First-principles data

| Crystal | Space group | Case | Theory | Remark | Result |
|---|---|---|---|---|---|
| MgLa2SiO6 | I4/m | (100) surface, 5.4 Å film | optPBE-vdW | doubtful: it includes the strain energy of another functional's geometry | surface energy 1.23 J/m2 |
| InGaP₂(112) [zincblende (110)]/bismuth ferrite (112̄0) heterostructure | - | - | r2SCAN+rVV10 with HSE06 band edges | - | valence offset (film less substrate) 1.56 eV; conduction offset (film less substrate) -0.04 eV |